Calculated properties

SrCoIrAs2 in I-4m2 by DFT (r2SCAN) → net moment per formula unit 0.00 μB
ZrNbGa in P4/nmm by DFT (r2SCAN) → net moment per formula unit 0.00 μB
Sr2HfTe4 in Pbam by r²SCAN+rVV10 → net moment per formula unit 0.00 μB
Mo2Mn4InAl in R-3m by DFT (r2SCAN) → net moment per formula unit 11.09 μB
InCrNbO7 in P-3 by r²SCANh → net moment per formula unit 0.00 μB
LaFeO3 in Pm-3m by AM05 (remark: another spin order may be lower) → net moment per formula unit 2.69 μB
K2Na5O2I3 in I4/mmm by DFT (r2SCAN) → net moment per formula unit 0.00 μB
Ho4Zr3O12 in P-1 by DFT (r2SCAN) (remark: 4f moments left out) → net moment per formula unit 0.00 μB
PuHgInSb in Pmmm by r²SCAN+rVV10 → net moment per formula unit 0.00 μB
LaCoGe in I41md by DFT-PBE → net moment per formula unit 0.00 μB
Sr2Al2O5 in Pbca by DFT (r2SCAN) → net moment per formula unit 0.00 μB
Sc2ZnAl3 in P6_3/mmc by DFT (r2SCAN) → net moment per formula unit 0.63 μB